Simulation summary

crystal  symmetry  method  energy separation between the two highest valence bands [eV]
FrH2Cl  Pmmn  r2SCAN+rVV10  0.00